r²SCAN run on B2Ir2K [I4/mmm] finished: unit cell volume = 182.1 Å³, number of atoms in the cell = 10
PBE run on Cd2MgO3 [P-3m1] finished: cell volume V (6 atoms) = 73.85 Å³
r²SCAN run on In2MgPd5 [I4/mmm] finished: conventional cell volume = 261.8 Å³, number of atoms in the cell = 16
r²SCAN run on HfPd [Pm-3m] finished: volume of the conventional unit cell (2 atoms) = 36.24 Å³